Task: estimate the r2SCAN result for FeCoNi2 in #139.
Answer: enthalpy of formation -0.10 eV/atom

Task: estimate the r2SCAN result for BaSrCaS3 in C2/m.
Answer: enthalpy of formation -2.43 eV/atom

Task: estimate the r2SCAN result for Pd4AuTe in #65.
Answer: enthalpy of formation -0.17 eV/atom

Q: What does r2SCAN give for CaIr6Ga12 in R-3m?
A: The enthalpy of formation is -0.47 eV/atom.

Q: What does HSE06 give for K4Ge(P2S6)2 in #15?
A: The enthalpy of formation is -0.74 eV/atom.

Task: estimate the r2SCAN result for Cs2TeO2F4 in #12.
Answer: enthalpy of formation -2.26 eV/atom

Q: What does r2SCAN+rVV10 give for Ga2SnSb in #122?
A: The enthalpy of formation is 0.00 eV/atom.

Task: estimate the vdW-DF2 result for W2MoAl7Co in #8.
Answer: enthalpy of formation -0.18 eV/atom

Q: What does PBEsol give for Hf5Co4Ge in #123?
A: The enthalpy of formation is -0.38 eV/atom.

Task: estimate the r2SCAN+U result for ZnIn2VO6 in #1.
Answer: enthalpy of formation -2.00 eV/atom

Q: What does r2SCAN give for Ti3PN in #63?
A: The enthalpy of formation is -1.55 eV/atom.

Task: estimate the r2SCAN result for Y4Co2Cu in #8.
Answer: enthalpy of formation -0.04 eV/atom

Q: What does r2SCAN give for VRhPtZn in #99?
A: The enthalpy of formation is -0.57 eV/atom.

Q: What does r2SCAN+rVV10 give for Cs2In2Sb2I in #71?
A: The enthalpy of formation is -0.79 eV/atom.

Task: estimate the r2SCAN+rVV10 result for Ba2SiTe4 in #11.
Answer: enthalpy of formation -1.28 eV/atom

Task: estimate the r2SCAN result for Zr39C26H in #146 (spin polarisation off).
Answer: enthalpy of formation -0.85 eV/atom

Task: estimate the r2SCAN result for Ag5S2F in #8.
Answer: enthalpy of formation -0.35 eV/atom

Task: estimate the PET-OMATPES (a learned potential that was trained on r2SCAN), at its own relaxed structure and not DFT's result for AlB2-type vanadium diboride in #191.
Answer: enthalpy of formation -0.77 eV/atom
Measurements on VB2 (P6/mmm) find a formation enthalpy of -203.9 kJ/mol, or -0.7044 eV/atom (hexagonal).

Task: estimate the SevenNet-l3i5+D3(BJ) (machine-learned potential) result for Rb2ReI6 in Fm-3m (remark: not the ground state).
Answer: enthalpy of formation -0.97 eV/atom

Task: estimate the r2SCAN+rVV10 result for Rb3Ag2CaBr9 in #164.
Answer: enthalpy of formation -1.38 eV/atom

Task: estimate the r2SCAN result for Ti2VSbN in #63.
Answer: enthalpy of formation -0.98 eV/atom

Task: estimate the r2SCAN result for CrMn5Co2 in #139.
Answer: enthalpy of formation -0.13 eV/atom

Task: estimate the WC result for SrLiBiTe3 in #11 (remark: doubtful: it includes the strain energy of another functional's geometry).
Answer: enthalpy of formation -0.92 eV/atom

Task: estimate the OFR2 result for CZSiS in #31.
Answer: enthalpy of formation -0.60 eV/atom

Q: What does r2SCAN+D3(BJ)-ATM give for TaZn2Si in #123?
A: The enthalpy of formation is -0.05 eV/atom.

Task: estimate the r2SCAN result for a chemically disordered alloy of Ga0.5In0.5TaO4 in #13.
Answer: enthalpy of formation -2.65 eV/atom

Q: What does SCAN give for CsBiF4 in P4/mmm?
A: The enthalpy of formation is -2.66 eV/atom.

Task: estimate the LDA result for Hf2ZrRh in P4/mmm.
Answer: enthalpy of formation -0.46 eV/atom

Q: What does r2SCAN+rVV10 give for SnAsBr in #88?
A: The enthalpy of formation is -0.35 eV/atom.

Task: estimate the r2SCAN result for CrNiRh in #44.
Answer: enthalpy of formation -0.04 eV/atom

Q: What does r2SCAN give for Y5GaS5 in #12?
A: The enthalpy of formation is -2.05 eV/atom.

Q: What does B3LYP give for inverse spinel triiron tetraoxide?
A: The enthalpy of formation is -1.78 eV/atom.
When Fe3O4 (Fd-3m) is measured, the formation enthalpy is -1118 kJ/mol (magnetite, 298 K).